C14 Laves phase ZrTc₂, (202̄3) face | r2SCAN | specific surface energy 2.76 J/m^2
Sr2BiAlO6 (P21/c), (001) surface | r2SCAN | specific surface energy 0.91 J/m^2
β-Mn2V2O7 (C2/m), (111) surface, ending in O over O | r²SCAN+U | specific surface energy 0.70 J/m^2
Sr₈Ta₁₅PO₄₈ (P1, no. 1), (010) face | r2SCAN | specific surface energy 1.18 J/m^2
AgGaSi₂P₄ (Pc, no. 7), (110) face | r²SCAN+rVV10 | specific surface energy 0.95 J/m^2
BaAu₂Cd₅ (Immm, no. 71), (103) face | r2SCAN | specific surface energy 0.55 J/m^2
Ag₂PbHgSe₂S₂ (C2, no. 5), (110) face | r²SCAN+rVV10 | specific surface energy 0.38 J/m^2
Sr₂Rh₅B₄ (Fmmm, no. 69), (010) face, terminated by a half-occupied layer of Sr₂Rh, with 2 B beneath | r2SCAN | specific surface energy 1.38 J/m^2